## tetragonal MgCu2SnTe4 (No. 121)
DFT-LDA results
volume of the conventional unit cell: 467.5 Å³
number of atoms in the cell: 16
volume per atom: 29.22 Å³

## monoclinic Na6LiAgS4 (No. 12)
DFT (PBE) results
volume of the conventional unit cell (Z = 2): 569.0 Å³
volume per atom: 23.71 Å³